Simulation summary

isotropic Eliashberg theory in r2SCAN predicts that Mg2BC in R3m (spin-orbit: if heavy) has a superconducting temperature by isotropic Eliashberg theory of 4.6 K.

DFT-r2SCAN predicts that Tl2CaO4 in Cmcm has a hole mass (along c) of 0.75 m_e, a hole mass (along b) of 1.7 m_e and a hole mass (along a) of 2.3 m_e.

DFT-r2SCAN gives NbCo2Ru in P4/mmm a nearest neighbours (Co–Ru) of 2.64 Å and a nearest neighbours (Nb–Co) of 2.64 Å.

DFT-r2SCAN predicts that Nb6GaSn in Pm-3 has a volume of 17.9 Å³/atom.

DFT-r2SCAN gives RhPtZnAl in P4mm a volume of 13.7 Å³/atom.

DFT-HSE06 gives a cadmium monovacancy in Cd2OSe in I-42d (remark: further charges may be stable) a transition level above valence band (+4/+2) of 0.29 eV, a transition level below conduction band (+4/+2) of 0.55 eV, a transition level above valence band (+2/+1) of 0.80 eV, a transition level below conduction band (+2/+1) of 0.03 eV, a transition level above valence band (+1/0) of 0.84 eV and a transition level below conduction band (+1/0) of 0.00 eV.

DFT-r2SCAN gives CuHg2GaSe4 in I-4 (+0.75% shear strain between [110] and [001]) (remark: without LO-TO splitting) a top optical phonon of 239 cm-1.

r2SCAN with HSE06 band edges predicts that Zr3Au on CdZnTe2(110) (remark: this method failed its lab check) has an electron barrier of 0.53 eV and a hole barrier of 0.94 eV.

DFT-r2SCAN gives SrMnRuP2 in I-4m2 a log moment slope with log volume of 0.75 and a hydrostatic bulk modulus of 76.8 GPa.

DFT-r2SCAN gives TlGa(SeO4)2 in C2/m a theoretical least direct gap with spin-orbit coupling of 3.90 eV.

DFT-HSE06 predicts that MgRhCuZn in Pmmm (remark: without LO-TO splitting) has a top optical phonon of 310 cm-1.

DFT-r2SCAN gives SrZn2GeSi in I4mm an electrons per atom (filled shells, Si 3p) of 3.8 and a band centre from the Fermi level (filled shells, Si 3p) of -3.46 eV.

r2SCAN+rVV10 gives amorphous 57.1HfO2-25.4SiO2-5.8Al2O3-11.6MgO (mol%) (remark: a learned potential made the glass) a Cahill-Pohl minimum thermal conductivity at 300 K of 0.95 W/(m K), a Cahill-Pohl minimum thermal conductivity at high temperature of 1.1 W/(m K), a longitudinal speed of sound of 4.88 km/s and a transverse speed of sound of 2.62 km/s.

r2SCAN+rVV10 with HSE06 band edges predicts that 1L-WSeS/1L-ZrSe3 has an electron barrier from the lower sheet into the upper of 0.579 eV.

DFT-r2SCAN gives YInGaSn in Pmmm a volume of 23.3 Å³/atom.

DFT-r2SCAN gives PtSnS in Pca2_1 (at 600 K) a lattice thermal conductivity (a) of 6.1 W/(m K), a lattice thermal conductivity (b) of 5.3 W/(m K) and a lattice thermal conductivity (c) of 7.0 W/(m K).

r2SCAN+U gives CsTiP2O7 in P2_1/c an elastic constant (C11) of 89.4 GPa, an elastic constant (C12) of 38.6 GPa, an elastic constant (C13) of 35.4 GPa, an elastic constant (C22) of 96.9 GPa, an elastic constant (C23) of 28.3 GPa and an elastic constant (C33) of 144 GPa.

r2SCAN + SOC predicts that holes in TmBi2O4Br in P4/mmm has a Seebeck coefficient at 300 K (doping 1e+18 per cm³) of 577 μV/K, a Seebeck coefficient at 300 K (doping 1e+19 per cm³) of 380 μV/K, a Seebeck coefficient at 300 K (doping 1e+20 per cm³) of 195 μV/K and a Seebeck coefficient at 300 K (doping 1e+21 per cm³) of 77 μV/K.

Boltzmann equation in PET-MAD, on a structure that the potential relaxed and DFT didn't predicts that ordered In1.875Al0.125O3 in Ccce (temperature: 300) has a mean lattice thermal conductivity at 300 K by the Boltzmann equation in a learned potential of 4.76 W/(m K), a lattice thermal conductivity in its best direction at 300 K by the Boltzmann equation in a learned potential of 5.01 W/(m K), a lattice thermal conductivity in its worst direction at 300 K by the Boltzmann equation in a learned potential of 4.45 W/(m K), a ratio of the best direction's lattice thermal conductivity to the worst's at 300 K by the Boltzmann equation in a learned potential of 1.13, a mean lattice thermal conductivity with one isotope of each element at 300 K by the Boltzmann equation in a learned potential of 4.76 W/(m K) and a mean width of the phonons, as a share of their frequency, at 300 K by the Boltzmann equation in a learned potential of 2.46 %.

DFT-HSE06 gives the fluorine-oxygen pair (F_i–O_F) in fluorite CaF2 (remark: the host may rearrange around O_F(+1)) a binding energy (positive if they attract) (O_F(+1) + F_i(-1) → O_F–F_i(0)) of 1.88 eV.

r2SCAN with HSE06 band edges predicts that an yttrium dopant on a tungsten site in WO3 in P2_1/c has a unpaired electrons (charge +2) of 1, a unpaired electrons (charge 0) of 1, a unpaired electrons (charge -1) of 0.00 and a unpaired electrons (charge -3) of 0.00.

MACE-MPA-0 (machine-learned potential) gives TiNb2Ga3 in Cmmm a lowest optical phonon at the zone centre (negative if imaginary) of 118.5 cm⁻¹.

DFT-PBEsol gives SrPt3Si2 (10-10) in P6_3/mmc (7.2 Å film) a theoretical band gap of 0.00 eV.

DD-RSH-CAM predicts that an aluminum dopant on a dysprosium site in Dy2O3 in Ia-3 (site 8a at 0 0 0) (remark: further charges may be stable; 4f levels left out) has a transition level above valence band (+4/+3) of 1.32 eV, a transition level below conduction band (+4/+3) of 5.59 eV, a transition level above valence band (+3/+2) of 1.97 eV, a transition level below conduction band (+3/+2) of 4.94 eV, a transition level above valence band (+2/0) of 2.02 eV and a transition level below conduction band (+2/0) of 4.89 eV.

DFT-PBEsol predicts that Pd7AuGe in Imm2 has a net moment of 0.00 μB/atom.

DFT-r2SCAN gives PrAu2Si2 in I4/mmm a highest phonon frequency of 422 cm-1, a mean phonon frequency of 160 cm-1, a Debye temperature of the mean phonon frequency of 307 K, a widest phonon gap of 83 cm-1, a zero point energy of 29.8 meV/atom and an isochoric specific heat at 298 K of 0.197 J/(g K).

SCAN+rVV10 gives Be3Cd3SeTe5 in P3m1 a volume of 27.1 Å³/atom.

HSE06, on the structure from r2SCAN predicts that CaGd2O4 in Pnma has an electronic permittivity of 3.94.

DFT-r2SCAN gives KRaYB6O12 in R3 an electron mass (in the ab plane) of 0.63 m_e and an electron mass (along c) of 0.41 m_e.

r2SCAN+rVV10 gives C13H14BrNO in P2_1 an electron density of states mass of 6.1 m_e, an effective density of conduction states at 300 K of 3.8e+20 per cm³, a distance to the next conduction band of 0.00 eV, a hole mass of 2.9 m_e, a hole density of states mass of 4.7 m_e and an effective density of valence states at 300 K of 2.6e+20 per cm³.

r2SCAN+rVV10 predicts that In(O2)F4 in C2/m has an electron mass (at 13° from [101]) of 4.4 m_e, an electron mass (at 22° from a) of 13 m_e and an electron mass (along b) of 14 m_e.

r2SCAN+rVV10 gives Sn2O3 in R-3 an elastic constant (C15) of -3.7 GPa.